Calculated properties

SCAN+rVV10 run on NbCu7 (Fm-3m) finished: energy of formation = 0.23 eV per atom
r2SCAN run on tetragonal Sc5Co2PtIn2 (P4/mbm) finished: mean field temperature = 293 K, Curie Weiss temperature = 293 K
r2SCAN run on tetragonal Sc6HfIn (P4/mmm) finished: quadrupole coupling size (In) = 122 MHz, highest NQR line (In) = 20.3 MHz
r2SCAN run on LiCa2FeN2 (P42/mnm) finished: volume = 15.7 Å³ per atom
r2SCAN run on Cs3KSb2O5 (Cm) finished: r2SCAN gap without the coupling = 3.28 eV
r2SCAN run on hexagonal Y3NiAl3Ge2 (P-62m) finished: electron phonon coupling lambda = 0.40, three lowest branches share of lambda = 15 %, superconducting temperature = 0.39 K, superconducting temperature anisotropic = 0.47 K, superconducting temperature by McMillan's formula = 0.45 K, superconducting temperature by Allen and Dynes formula = 0.46 K
r2SCAN run on tetragonal Ti5Ru4In (P4/mmm) finished: states at the Fermi level per eV per atom of its element (Ti 3d) = 0.39, states at the Fermi level per eV per atom of its element (Ru 4d) = 0.086, states at the Fermi level per eV per atom of its element (In 5s) = 0.001, states at the Fermi level per eV per atom of its element (In 5p) = 0.069
PBEsol run on post-perovskite CaIrO3(110), 6.0 Å thick finished: surface energy = 1.39 J/m²